Computed values

HoFe3B2 in P6/mmm by r2SCAN (remark: doubtful) → unit cell volume (6 atoms) 68.16 Å³
AuAgCo2In2 in P-6m2 by PBE (remark: not the ground state) → unit cell volume (Z = 1) 103.6 Å³
MnIn3P3Se in R3m by r2SCAN → unit cell volume (hexagonal axes, 24 atoms) 615.4 Å³, volume per atom 25.64 Å³
B-ditantalum pentoxide in C2/c by PBEsol → unit cell volume (Z = 4) 334.7 Å³
cobalt monoboride in Pnma by r2SCAN → unit cell volume (Z = 4) 60.52 Å³
LiScAgAl in F-43m by r2SCAN → unit cell volume (Z = 4) 269.4 Å³, volume per atom 16.84 Å³
HfZr3O8 in I-42m by r2SCAN → unit cell volume (24 atoms) 270.0 Å³, volume per atom 11.25 Å³
CuSe3Br in Pmna by SCAN → unit cell volume 519.2 Å³, number of formula units Z 4
ScAl2Ga3As6 in P31m by LDA → unit cell volume 277.5 Å³, number of formula units Z 1, volume per atom 23.13 Å³
copper iron disulfide in C2 by PBEsol → unit cell volume 126.5 Å³, number of formula units Z 2
Mn2IrZn2PtAl2 in P-4m2 by HSE06 → unit cell volume (Z = 1) 115.9 Å³, volume per atom 14.49 Å³
Mg2La8In in C2/m by r²SCAN+SOC → unit cell volume (Z = 2) 755.9 Å³
Ni2OSCl2 in Pmm2 by optB88-vdW → unit cell volume (Z = 1) 98.61 Å³, volume per atom 16.44 Å³
sylvite (muriate of potash) by SevenNet-l3i5 (machine-learned potential) → unit cell volume 260.8 Å³, number of atoms in the cell 8
Ni3Al4 in C2/m by vdW-DF-cx → unit cell volume (14 atoms) 199.1 Å³, volume per atom 14.22 Å³
InGa3N3Sb in P3m1 by LDA → unit cell volume 128.2 Å³, number of atoms in the cell 8